ZnAl2GeN4 in I-42m by an optimally tuned hybrid (PBE-based, with a spin-orbit correction) => calculated smallest vertical gap minus fundamental gap at the optimally tuned hybrid level 0.00 eV
Cu2PtSi in Imm2 by r2SCAN => main component Vzz of the EFG tensor at Si 1.06 ×10²¹ V/m²
SrInP in P3m1 by HSE06 => calculated minimum direct band gap 0.933 eV
BaGe2F6 in C2/c, (110) surface plane, outermost layer half a layer of F, subsurface GeF, from the bulk band edges by r2SCAN => surface ionization potential (IP) 6.63 eV
Zr6MoRh in I4/mmm by r2SCAN => interband ε2 averaged over 800–2500 nm 50
Sr2ZnBi2 in Pbcm by r2SCAN+rVV10 => shear modulus G 23.1 GPa, Young's modulus 56.6 GPa, Poisson's ratio σ 0.23, crystallographic density Dx 6.55 g/cm³, bulk modulus B 34.3 GPa, elastic anisotropy index Aᵁ 0.04
Ni3O4 in Fd-3m, (111) surface, ending in Ni over Ni and 4 O by r2SCAN => work function Φ 3.38 eV
Ni2Si on F-terminated diamond(001) by r2SCAN with HSE06 band edges (remark: this method failed its lab check) => ΦBn 1.71 eV, ΦBp 3.58 eV
sarcopside-type nickel(II) phosphate in P21/c by r2SCAN+U => specific heat at constant volume at 298 K 0.591 J/g·K
Sr2TiBiO6 in R-3 by r2SCAN => density of states N(E) averaged over approximately EF ± 0.2 eV 0.224 states/eV per atom
MnHCO3 in P21/c by r2SCAN+U+rVV10 => hole mass parallel to the c-axis 17 m0, hole effective mass along b 37 m0
NdPdAs in P63/mmc by HSE06 => intrinsic thermopower at 300 K with a scattering rate proportional to the density of states 114 μV K⁻¹, intrinsic thermopower at 600 K with a scattering rate proportional to the density of states 110 μV K⁻¹, intrinsic thermopower at 900 K with a scattering rate proportional to the density of states 86 μV K⁻¹
orthorhombic CaZrO3 in Pnma, Li on Ca's site by DD-RSH-CAM => ZPL energy for electron capture by the 0 charge state 5.15 eV, Franck-Condon shift dFC for capture of an electron by a center of charge 0 1.60 eV, ⟨ħω⟩ (e⁻ capture, initial q = 0) 50 meV, lower bound to the Huang-Rhys S factor for electron capture at a centre in charge state 0 31.8, classical electron capture barrier ΔEb (initial charge 0) 1.97 eV, PL peak position for radiative electron capture by the 0 charge state 3.55 eV
Co2PtNi4 in Imm2 by PBEsol (remark: without LO-TO splitting) => ω_max(Γ) 275 cm-1
C4A3$ in I-4 by r2SCAN => maximum thickness-shear electromechanical coupling coefficient k² 4.1 %, maximum effective transverse piezoelectric stress constant of a clamped thin film 0.39 C/m², highest figure of merit for piezoelectric energy harvesting 2.1 GPa
Li2In2SiSe6 in Cc by r2SCAN+rVV10 => single-crystal elastic constant C46 -1.4 GPa